- Ir$_{3}$Si$_{4}$ (iridium silicide) (R$\bar{3}$m): MACE-MPA-0 (machine-learned potential) cell volume (hexagonal axes) 324.1 Å³, number of atoms in the cell 21
- S1 Se2 Zr1 (P2$_{1}$/m): r2SCAN+rVV10 cell volume 182.0 Å³, number of formula units Z 2
- ordered In$_{1.5}$Ga$_{0.5}$O$_{3}$ (R3): MACE-MPA-0 (machine-learned potential) cell volume (hexagonal axes) 370.1 Å³, number of atoms in the cell 30
- thiogallate-type cadmium aluminum selenide: PET-MAD-S 1.6 (machine-learned potential) cell volume 363.9 Å³, number of formula units Z 2
- Cs4Ba3Mg10P10 (Immm): LAK cell volume (54 atoms) 1471 Å³
- K4 O5 Pd2 S1 (Cm): PBEsol cell volume (24 atoms) 365.0 Å³
- CrNi3 (Pmmn): PET-OMat-S (machine-learned potential) cell volume (8 atoms) 87.08 Å³
- F1 K1 Nb1 O2 (P4/mmm): r2SCAN+rVV10 cell volume 67.60 Å³, number of atoms in the cell 5
- cadmium tin arsenide (P$\bar{4}$m2): PET-OMat-S (machine-learned potential) cell volume 118.3 Å³, number of formula units Z 1, volume per atom 29.57 Å³
- intermetallic TiCu$_{2}$ (P6/mmm): r²SCAN cell volume 38.95 Å³, number of formula units Z 1
- CuPS3 (P42/mnm): r²SCAN cell volume 421.5 Å³, number of formula units Z 4
- Sc6BiSb2S3 (C2/m): r²SCAN cell volume (Z = 2) 516.1 Å³
- KAgTe (P4/nmm): TPSSh cell volume (Z = 2) 185.3 Å³
- Br1 Cl5 Ga1 Lu1 Rb2 (P1): PET-OMAD-S (machine-learned potential) (remark: doubtful) cell volume 305.1 Å³, number of atoms in the cell 10
- spinel cobalt rhodite: MACE-MPA-0 (machine-learned potential) cell volume (56 atoms) 637.7 Å³, volume per atom 11.39 Å³
- Mo1 O7 Te2 (Pmn2$_{1}$): r2SCAN+rVV10 cell volume 309.0 Å³, number of formula units Z 2
- Ag4 Ge1 Si1 Te6 (Cm): HSE12+SOC cell volume 745.3 Å³, number of atoms in the cell 24, volume per atom 31.06 Å³
- Ti2PtRe (P4/mmm): optB86b-vdW cell volume (Z = 1) 60.52 Å³
- Mg2GeO4 (Fd-3m): SevenNet-l3i5 (machine-learned potential) cell volume 582.1 Å³, number of atoms in the cell 56
- C$_{8}$H$_{6}$IN$_{3}$ (Pna2$_{1}$): r2SCAN+rVV10 cell volume (Z = 4) 846.0 Å³
- hcp rhenium: PBE cell volume (2 atoms) 29.86 Å³
- Ca$_{3}$PbHfO$_{6}$ (calcium lead hafnium oxide) (R$\bar{3}$c): r²SCAN cell volume (hexagonal axes) 943.1 Å³, number of formula units Z 6
- 1T-titanium diselenide: HSE06 cell volume (3 atoms) 73.29 Å³
- silver gallium telluride (P2$_{1}$/c): r2SCAN+rVV10 cell volume 469.8 Å³, number of atoms in the cell 16